First-principles data

Task: estimate the r²SCAN result for IrAl3 [P63/mmc].
Answer: unit-cell volume (8 atoms) 122.3 Å³

Q: What does AM05 give for AgSbO3 [#227]?
A: The unit-cell volume (Z = 16) is 1097 Å³.

Q: What does BLYP give for TiPH [#216]?
A: The unit-cell volume is 179.5 Å³, the number of formula units Z is 4 and the volume per atom is 14.96 Å³.

Q: What does GGA-PBEsol give for CuIrSnSe4 [#74]?
A: The unit-cell volume is 600.7 Å³, the number of atoms in the cell is 28 and the volume per atom is 21.45 Å³.

Task: estimate the r²SCAN result for rock-salt SnS [Fm-3m].
Answer: unit-cell volume 195.7 Å³ and number of formula units Z 4

Task: estimate the PET-MAD-S 1.6 (machine-learned potential) result for LiCuAl2SeTe3 [#1].
Answer: unit-cell volume (8 atoms) 215.0 Å³

Task: estimate the GGA-PBEsol result for Pt4AlGa [Pmc21].
Answer: unit-cell volume 175.1 Å³, number of atoms in the cell 12 and volume per atom 14.59 Å³

Q: What does HSE give for In2Al3AsBi4 [#160]?
A: The unit-cell volume (hexagonal axes) is 974.4 Å³, the number of atoms in the cell is 30 and the volume per atom is 32.48 Å³.

Q: What does r2SCAN+U give for Na2Mn(CO3)(SO4) [#11]?
A: The unit-cell volume is 320.6 Å³ and the number of formula units Z is 2.

Task: estimate the GGA-PBEsol result for CuIrIn4 [P4/mmm].
Answer: unit-cell volume 124.7 Å³, number of atoms in the cell 6 and volume per atom 20.78 Å³

Q: What does HSE give for hexagonal perovskite CsMgCl3?
A: The unit-cell volume is 293.3 Å³ and the number of formula units Z is 2.

Q: What does r²SCAN give for Mo2CBi2 [P63/mmc]?
A: The unit-cell volume (Z = 2) is 206.2 Å³.